DFT results

Task: estimate the DFT (r2SCAN) result for AlAsO4 (space group P3121) (at 600 K).
Answer: lattice contribution to the thermal conductivity along a within one grain of size 100 nm 1.6 W m-1 K-1, single-grain lattice thermal conductivity κ_l (b axis, 100 nm grain) 1.6 W m-1 K-1 and intragranular κ_lat along the c axis (grain size 100 nm) 2.9 W m-1 K-1

Task: estimate the DFT (r2SCAN) result for the (100) facet of magnesium nickel carbide MgNi₃C (space group Pm3̄m) (terminated by MgNi over Ni₂C and, on the other side, terminated by Ni₂C over MgNi).
Answer: average surface energy 1.73 J/m^2 and azimuthally averaged mean surface stress (tensile > 0) 3.3 N/m